r²SCAN run on cubic La4PtGa12 intermetallic (Im-3m) finished: shortest Pt–Ga bond length = 2.65 Å, nearest-neighbour spacing d(Ga–Ga) = 2.85 Å, shortest La–Ga bond length = 3.14 Å
r²SCAN run on orthorhombic magnesium zinc zirconium oxide (MgZnZrO4) (Imma) finished: cV(298 K) = 0.551 J g⁻¹ K⁻¹